With PBEsol+DMFT at 600 K with a fixed double counting, paramagnetic, we obtain for Zn$_3$Co$_2$Ca (space group P6/mmm) (double counting: fixed, kelvin: 600) a paramagnet's gap by DMFT of 0.0 eV, a mass enhancement by DMFT of 2.2, an electronic heat capacity coefficient γ by DMFT, per formula unit of 49.0 mJ/(mol K²), a paramagnet's largest lasting local moment along one axis by DMFT of 0.5 μB and a largest instantaneous local moment along one axis by DMFT of 1.38 μB.